Calculated properties

Formula  Space group  Functional  Electric field gradient V_zz at Hf [×10²¹ V/m²]  η_Q(Hf)  Magnitude of the Hf quadrupole coupling constant [MHz]  Maximum hafnium nuclear quadrupole resonance (NQR) frequency [MHz]  Electric field gradient V_zz at In [×10²¹ V/m²]  η_Q(In)
intermetallic Sc₉HfIn₂  P4/mmm  DFT (r2SCAN)  -3.87  0.00  315  67.6  3.46  0.00